Calculations on the rubidium lithium hafnium sulfide RbLiHfS3 [Cmcm] with r²SCAN yield a Rb phonon band center of 73 cm^-1, a Li phonon band center of 432 cm^-1, a Hf phonon band center of 106 cm^-1 and a S phonon band center of 234 cm^-1. Calculations on the cobalt gold sulfide CoAuS2 [R-3m] with r²SCAN yield a Co phonon band center of 271 cm^-1, an Au phonon band center of 76 cm^-1 and a S phonon band center of 336 cm^-1. Calculations on Tl3BSe3 [P2_1/m] with r2SCAN+rVV10 yield a Tl phonon band center of 42 cm^-1, a B phonon band center of 565 cm^-1 and a Se phonon band center of 119 cm^-1. With r²SCAN, we obtain for the hafnium zinc carbide Hf3Zn3C [Fd-3m] a Hf phonon band center of 123 cm^-1, a Zn phonon band center of 157 cm^-1 and a C phonon band center of 542 cm^-1. With r²SCAN, we obtain for the tantalum manganese phosphide TaMnP [Pnma] a Ta phonon band center of 128 cm^-1, a Mn phonon band center of 238 cm^-1 and a P phonon band center of 354 cm^-1. Calculations on RbC4N5 [P2_1/c] with r²SCAN yield a Rb phonon band center of 72 cm^-1, a C phonon band center of 846 cm^-1 and a N phonon band center of 616 cm^-1. Calculations on the barium aluminum fluoride BaAlF6 [R-3m] with r²SCAN yield a Ba phonon band center of 84 cm^-1, an Al phonon band center of 356 cm^-1 and a F phonon band center of 264 cm^-1. With r²SCAN, we obtain for the manganese gallium vanadium selenide Mn3GaVSe8 [R3m] a Mn phonon band center of 185 cm^-1, a Ga phonon band center of 163 cm^-1, a V phonon band center of 167 cm^-1 and a Se phonon band center of 133 cm^-1. Calculations on the silver nickel fluoride AgNiF3 [Cmcm] with r2SCAN+U yield an Ag phonon band center of 87 cm^-1, a Ni phonon band center of 234 cm^-1 and a F phonon band center of 281 cm^-1. With r2SCAN+U, we obtain for NiRhAsO6 [P-31c] a Ni phonon band center of 192 cm^-1, a Rh phonon band center of 275 cm^-1, an As phonon band center of 266 cm^-1 and an O phonon band center of 485 cm^-1. Calculations on K2CrCl5·H2O [Pnma] with r2SCAN+U yield a K phonon band center of 94 cm^-1, a Cr phonon band center of 257 cm^-1, an O phonon band center of 444 cm^-1, a H phonon band center of 1631 cm^-1 and a Cl phonon band center of 160 cm^-1. Calculations on Ag2ReCl6 [R-3] with r2SCAN+rVV10 yield an Ag phonon band center of 61 cm^-1, a Re phonon band center of 136 cm^-1 and a Cl phonon band center of 193 cm^-1. With r²SCAN, we obtain for the hafnium rhodium boride HfRh3B [Pm-3m] a Hf phonon band center of 98 cm^-1, a Rh phonon band center of 153 cm^-1 and a B phonon band center of 604 cm^-1. With r2SCAN+rVV10, we obtain for NiPtS4 [P2/m] a Ni phonon band center of 258 cm^-1, a Pt phonon band center of 152 cm^-1 and a S phonon band center of 283 cm^-1. With r²SCAN, we obtain for WC-type MoC a Mo phonon band center of 278 cm^-1 and a C phonon band center of 595 cm^-1. With r²SCAN, we obtain for beta-TaON [P21/c] a Ta phonon band center of 185 cm^-1, an O phonon band center of 471 cm^-1 and a N phonon band center of 600 cm^-1. With r²SCAN, we obtain for BaTaSbO6 [P-31c] a Ba phonon band center of 88 cm^-1, a Ta phonon band center of 170 cm^-1, a Sb phonon band center of 236 cm^-1 and an O phonon band center of 450 cm^-1. With r²SCAN, we obtain for the hafnium palladium gallium antimonide Hf2Pd2GaSb [I-42d] a Hf phonon band center of 122 cm^-1, a Pd phonon band center of 158 cm^-1, a Ga phonon band center of 159 cm^-1 and a Sb phonon band center of 148 cm^-1. With r²SCAN, we obtain for the strontium platinum indium oxide Sr2PtInO6 [P2_1/c] an average phonon frequency ⟨ω⟩ of 292 cm^-1, a Debye characteristic temperature from the first moment of the phonon spectrum of 561 K, a largest phonon band gap of 72 cm^-1, a phonon zero-point energy E_ZP of 54.4 meV atom⁻¹ and an isochoric specific heat capacity (298 K) of 0.354 J/(g K). With r2SCAN+rVV10, we obtain for SiF4 [I-43m] a Si phonon band center of 610 cm^-1 and a F phonon band center of 343 cm^-1. With r2SCAN+rVV10, we obtain for the silver indium aluminum selenide Ag2InAlSe4 [I-4] an Ag phonon band center of 73 cm^-1, an In phonon band center of 123 cm^-1, an Al phonon band center of 309 cm^-1 and a Se phonon band center of 150 cm^-1. With r²SCAN, we obtain for KSH [P2_1/m] a K phonon band center of 105 cm^-1, a H phonon band center of 1102 cm^-1 and a S phonon band center of 143 cm^-1. With r²SCAN, we obtain for Pb3Mg3(TeO6)(PO4)2 [P321] a Pb phonon band center of 72 cm^-1, a Mg phonon band center of 348 cm^-1, a P phonon band center of 624 cm^-1, a Te phonon band center of 260 cm^-1 and an O phonon band center of 463 cm^-1. Calculations on Zn2SnSiAs4 [I-4] with r²SCAN yield a Zn phonon band center of 147 cm^-1, a Sn phonon band center of 139 cm^-1, a Si phonon band center of 333 cm^-1 and an As phonon band center of 178 cm^-1.